Computed values

Task: estimate the GGA-PBEsol result for CdSnO3 (cadmium metastannate) in R-3c.
Answer: mean atomic volume 12.3 A^3/atom

Task: estimate the r²SCAN result for TiW2Ni in P4/nmm (no spin).
Answer: mean atomic volume 14.6 A^3/atom

Task: estimate the optB88-vdW result for SrPbSn2O6 in I-42m.
Answer: mean atomic volume 14.1 A^3/atom

Task: estimate the r2SCANh result for Bi2Ti3O9 in P21.
Answer: mean atomic volume 12.2 A^3/atom

Q: What does r²SCAN give for Sr3Ga2SbO9 in P-3m1?
A: The mean atomic volume is 12.1 A^3/atom.

Task: estimate the r2SCAN+rVV10 result for Cs4AcO4 in C2/m.
Answer: mean atomic volume 25.7 A^3/atom

Q: What does r²SCAN give for FeNiRh2Pt in P21/m?
A: The mean atomic volume is 13.3 A^3/atom.

Task: estimate the r2SCAN+rVV10 result for Na3Al13Te20 in R3.
Answer: mean atomic volume 30.9 A^3/atom

Task: estimate the SevenNet-0+D3(BJ) (machine-learned potential) result for AlGaSnI6 in R3.
Answer: mean atomic volume 39.9 A^3/atom

Task: estimate the r²SCAN result for GaBP2 in P-4m2 (-1% uniaxial strain along [001]).
Answer: mean atomic volume 15.6 A^3/atom

Q: What does r²SCAN give for Hf4NH5 in R-3m?
A: The mean atomic volume is 10.0 A^3/atom.

Task: estimate the r²SCAN result for Ti4CuGaN2 in P-6m2.
Answer: mean atomic volume 12.6 A^3/atom

Q: What does r²SCAN give for Ta2NiGa3 in P63/mmc?
A: The mean atomic volume is 14.4 A^3/atom.

Task: estimate the r²SCAN result for PaIrPd2 in P4/mmm.
Answer: mean atomic volume 17.2 A^3/atom

Task: estimate the GGA-PBEsol result for Al2S2Se in I41md.
Answer: mean atomic volume 23.9 A^3/atom

Q: What does r²SCAN give for CaAgIn2 in Cmcm?
A: The mean atomic volume is 24.1 A^3/atom.